DFT results

r²SCAN+rVV10 run on Co2In2SnSb (space group R3m) finished: volume of the unit cell (hexagonal axes) = 343.2 Å³, number of formula units Z = 3, volume per atom = 19.07 Å³
r²SCAN+rVV10 run on Nb2Te5 (space group Cmcm) finished: volume of the unit cell (Z = 4) = 803.6 Å³